First-principles data

## Ba2NiZrS5 in Cmc21, T/K = 600
r2SCAN+rVV10 results
frequency below which heat is carried in 100 nm grains (50%): 47 cm-1
frequency below which heat is carried in 100 nm grains (90%): 110 cm-1

## Mn2Ga2Se5 in P-3m1, at 600 K
r2SCAN+rVV10 results
frequency below which heat is carried in 100 nm grains (50%): 52 cm-1
frequency below which heat is carried in 100 nm grains (90%): 105 cm-1

## CaPdPt2O6 in Cmmm, T/K = 600
r2SCAN meta-GGA results
frequency below which heat is carried in 100 nm grains (50%): 108 cm-1
frequency below which heat is carried in 100 nm grains (90%): 252 cm-1

## Gd3MoO7 in P212121, T/K = 300
r2SCAN+U results
frequency below which heat is carried in 100 nm grains (50%): 50 cm-1
frequency below which heat is carried in 100 nm grains (90%): 290 cm-1

## Nb3SeI3Br4 in P3m1, T/K = 300
r2SCAN+rVV10 results
frequency below which heat is carried in 100 nm grains (50%): 39 cm-1
frequency below which heat is carried in 100 nm grains (90%): 81 cm-1

## Ga4GeSb2Se in I-42m, at 600 K
r2SCAN+rVV10 results
frequency below which heat is carried in 100 nm grains (50%): 52 cm-1
frequency below which heat is carried in 100 nm grains (90%): 109 cm-1

## BiMnVO5 in P-1, T/K = 600
r2SCAN+U results
frequency below which heat is carried in 100 nm grains (50%): 45 cm-1
frequency below which heat is carried in 100 nm grains (90%): 341 cm-1

## Cu2ZnSiTe2Se2 in C2, T/K = 300
r2SCAN meta-GGA results
frequency below which heat is carried in 100 nm grains (50%): 45 cm-1
frequency below which heat is carried in 100 nm grains (90%): 97 cm-1

## TlBS2 in R-3m, T/K = 600
r2SCAN meta-GGA results
frequency below which heat is carried in 100 nm grains (50%): 130 cm-1
frequency below which heat is carried in 100 nm grains (90%): 326 cm-1

## CsMgSb in P4/nmm, at 300 K
r2SCAN+rVV10 results
frequency below which heat is carried in 100 nm grains (50%): 45 cm-1
frequency below which heat is carried in 100 nm grains (90%): 175 cm-1

## pyrochlore yttrium pyrogermanate, T/K = 600
r2SCAN meta-GGA results
frequency below which heat is carried in 100 nm grains (50%): 88 cm-1
frequency below which heat is carried in 100 nm grains (90%): 341 cm-1

## CoGeF6 in R-3, T/K = 300
r2SCAN+U results
frequency below which heat is carried in 100 nm grains (50%): 72 cm-1
frequency below which heat is carried in 100 nm grains (90%): 194 cm-1

## SrPbGeO4 in P212121, at 600 K
r2SCAN meta-GGA results
frequency below which heat is carried in 100 nm grains (50%): 35 cm-1
frequency below which heat is carried in 100 nm grains (90%): 218 cm-1

## Lu(SeO3)Cl in Pnma, T/K = 300
r2SCAN meta-GGA results
frequency below which heat is carried in 100 nm grains (50%): 48 cm-1
frequency below which heat is carried in 100 nm grains (90%): 162 cm-1

## MnAl2Se2S2 in C2, T/K = 600
r2SCAN meta-GGA results
frequency below which heat is carried in 100 nm grains (50%): 52 cm-1
frequency below which heat is carried in 100 nm grains (90%): 125 cm-1

## MnCr(PO4)2 in P21/m, T/K = 300
r2SCAN+U results
frequency below which heat is carried in 100 nm grains (50%): 98 cm-1
frequency below which heat is carried in 100 nm grains (90%): 220 cm-1

## LaZnAsO in R-3m, T/K = 300
r2SCAN meta-GGA results
frequency below which heat is carried in 100 nm grains (50%): 68 cm-1
frequency below which heat is carried in 100 nm grains (90%): 135 cm-1

## Ba3ScIrO6 in R-3c, T/K = 600
r2SCAN meta-GGA results
frequency below which heat is carried in 100 nm grains (50%): 73 cm-1
frequency below which heat is carried in 100 nm grains (90%): 258 cm-1

## Rb2MnS2 in Ibam, T/K = 300
r2SCAN+rVV10 results
frequency below which heat is carried in 100 nm grains (50%): 40 cm-1
frequency below which heat is carried in 100 nm grains (90%): 139 cm-1

## FeAuF6 in R-3, T/K = 300
r2SCAN+U results
frequency below which heat is carried in 100 nm grains (50%): 56 cm-1
frequency below which heat is carried in 100 nm grains (90%): 144 cm-1

## Gd3SbO3 in C2/m, at 300 K
r2SCAN meta-GGA results
frequency below which heat is carried in 100 nm grains (50%): 59 cm-1
frequency below which heat is carried in 100 nm grains (90%): 162 cm-1

## SrMgVF6 in P-31c, T/K = 300
r2SCAN+U results
frequency below which heat is carried in 100 nm grains (50%): 64 cm-1
frequency below which heat is carried in 100 nm grains (90%): 166 cm-1

## SrCa5Te6 in C2/m, T/K = 300
r2SCAN+rVV10 results
frequency below which heat is carried in 100 nm grains (50%): 60 cm-1
frequency below which heat is carried in 100 nm grains (90%): 96 cm-1

## MgMnV(PO4)2F2 in P-1, T/K = 600
r2SCAN+U results
frequency below which heat is carried in 100 nm grains (50%): 102 cm-1
frequency below which heat is carried in 100 nm grains (90%): 340 cm-1